{"formula": "F6MgNiZn", "sg": "P-31c", "xc": "r2SCAN+U", "elastic constant (C11) [GPa]": 184, "elastic constant (C12) [GPa]": 90.0, "elastic constant (C13) [GPa]": 85.5, "elastic constant (C33) [GPa]": 132, "elastic constant (C44) [GPa]": 64.1, "elastic constant (C15) [GPa]": 1.8}